Simulation summary

| Formula | Symmetry | Method | Remark | Unit cell volume [Å³] | Number of atoms in the cell | Volume per atom [Å³] |
|---|---|---|---|---|---|---|
| VReCoPt | P2/m | DFT-PBEsol | doubtful: it relaxed to a cell whose proportions differ from the given one's by over 8% | 51.70 | 4 | 12.92 |